When Pd3IrSi4 [Pm] is calculated with PBEsol, the cell volume (8 atoms) is 115.4 Å³ and the volume per atom is 14.43 Å³.
We ran PBE on Al2LuLaO6 [P4/mmm] and found that its volume of the conventional unit cell is 105.0 Å³ and its number of atoms in the cell is 10.
We ran r2SCAN on full-Heusler FeCo2Si and found that its conventional cell volume is 175.7 Å³ and its number of atoms in the cell is 16.
We ran PBE on Hf4N3 [R3m] and found that its unit cell volume (hexagonal axes, 21 atoms) is 281.3 Å³ and its volume per atom is 13.39 Å³.
We ran r²SCAN+U on V5Lu6SiO24 [I-4m2] and found that its cell volume V is 910.1 Å³ and its number of atoms in the cell is 72.
When Sc11Co4Ga9 [Cmmm] is calculated with r2SCAN, the cell volume is 831.8 Å³, the number of formula units Z is 2 and the volume per atom is 17.33 Å³.
We ran r2SCAN on Sn2Zn3Ru2 [Pnma] and found that its volume of the conventional unit cell (Z = 4) is 467.6 Å³ and its volume per atom is 16.70 Å³.
We ran r2SCAN on HfB2O5 [I41/amd] and found that its unit-cell volume is 349.4 Å³, its number of formula units Z is 4 and its volume per atom is 10.92 Å³.
We ran GFN1-xTB (tight binding) on Sn5Ge11 [P3m1] and found that its conventional cell volume (16 atoms) is 428.4 Å³.
We ran r2SCAN on UTh3O8 [Cmmm] and found that its volume of the unit cell (24 atoms) is 345.6 Å³.
We ran PBEsol on ZnHgSe2 [P3m1] and found that its cell volume V is 204.0 Å³ and its number of formula units Z is 2.
When MoTi5N6 [P-62m] is calculated with r2SCAN, the cell volume V (12 atoms) is 117.0 Å³.
When CaCO3 [C2/c] is calculated with r2SCAN, the unit cell volume (Z = 12) is 664.8 Å³.
We ran WC on HfAu2 [I4/mmm] and found that its conventional cell volume is 108.1 Å³ and its number of formula units Z is 2.
When CuBa2O2Cl [R-3m] is calculated with PBEsol, the unit cell volume (hexagonal axes) is 436.2 Å³ and the number of atoms in the cell is 18.
When FeMnSiO4 [Pnma] is calculated with r²SCAN+U, the volume of the unit cell is 315.8 Å³, the number of atoms in the cell is 28 and the volume per atom is 11.28 Å³.
We ran r²SCAN+D3(BJ)+SOC on LaYCu2Si2 [P-3m1] and found that its cell volume (6 atoms) is 117.6 Å³ and its volume per atom is 19.60 Å³.
When zinc blende SiGe is calculated with LDA, the unit-cell volume is 168.5 Å³ and the number of formula units Z is 4.
When CoZrGe2Si2 [R3m] is calculated with HSE06, the unit-cell volume (hexagonal axes, 18 atoms) is 290.0 Å³.
When Sn2SrSb2 [R-3m] is calculated with r2SCAN, the unit cell volume (hexagonal axes) is 492.6 Å³, the number of formula units Z is 3 and the volume per atom is 32.84 Å³.
We ran r2SCAN on Ga5Pt3Si [P3m1] and found that its cell volume V is 154.1 Å³ and its number of atoms in the cell is 9.
We ran BLYP on Hf2LiCl6 [P-31m] and found that its cell volume V is 207.9 Å³ and its number of formula units Z is 1.
When ZnHgSeTe [R3m] is calculated with LDA, the unit-cell volume (hexagonal axes) is 326.5 Å³, the number of atoms in the cell is 12 and the volume per atom is 27.21 Å³.
When TiO2 [P6222] is calculated with SevenNet-0 (machine-learned potential), the unit cell volume is 181.2 Å³ and the number of atoms in the cell is 9.